Task: estimate the PBEsol result for ScInS3 [Cm].
Answer: cell volume V (20 atoms) 429.2 Å³

Q: What does r²SCAN+rVV10 give for 11 Å tobermorite (Ca5Si6O17·5H2O) [Cm, #8]?
A: The cell volume V is 922.8 Å³, the number of formula units Z is 2 and the volume per atom is 10.73 Å³.

Q: What does r2SCAN give for Hf2FeGe2 [C2/m]?
A: The volume of the conventional unit cell (20 atoms) is 333.8 Å³.

Task: estimate the PBEsol result for Ti2NiAg [P4mm].
Answer: unit-cell volume 59.00 Å³ and number of formula units Z 1

Q: What does MACE-MPA-0 (machine-learned potential) give for PbHg2ZnTe4 [Pmm2, #25]?
A: The volume of the unit cell is 304.1 Å³ and the number of atoms in the cell is 8.

Task: estimate the SevenNet-l3i5 (machine-learned potential) result for IrAlO4 [Cmmm].
Answer: volume of the unit cell 122.1 Å³ and number of atoms in the cell 12

Q: What does LDA give for ZrTeHI [R3m, #160]?
A: The unit cell volume (hexagonal axes) is 261.5 Å³ and the number of formula units Z is 3.

Q: What does PBEsol give for RbK4CuAs2 [R-3m, #166]?
A: The unit cell volume (hexagonal axes, Z = 3) is 737.8 Å³.

Task: estimate the r²SCAN+D4 result for Au6SeS3 [P1, #1].
Answer: unit-cell volume 495.0 Å³, number of atoms in the cell 20 and volume per atom 24.75 Å³

Q: What does HSE06 give for chalcopyrite-type zinc silicon phosphide?
A: The volume of the unit cell (Z = 4) is 305.4 Å³.

Task: estimate the LDA result for SiGe7 [P3m1, #156].
Answer: unit cell volume 177.4 Å³ and number of atoms in the cell 8

Q: What does r²SCAN+D4 give for Bi2TeS2 [C2/m]?
A: The conventional cell volume is 574.8 Å³ and the number of formula units Z is 4.

Task: estimate the PBEsol result for Nb2Mo2AgCu3 [P4mm, #99].
Answer: unit cell volume (8 atoms) 119.2 Å³

Task: estimate the PET-OMat-S (machine-learned potential) result for Mn4PdPtNi4 [P4/m, #83].
Answer: volume of the unit cell 129.1 Å³ and number of formula units Z 1

Task: estimate the r²SCANh result for Ag16Be7Ge8VS32 [I-4, #82].
Answer: conventional cell volume (Z = 2) 2559 Å³

Q: What does SCAN give for Ga4Al3PAs6 [R3m, #160]?
A: The unit cell volume (hexagonal axes) is 940.8 Å³, the number of formula units Z is 3 and the volume per atom is 22.40 Å³.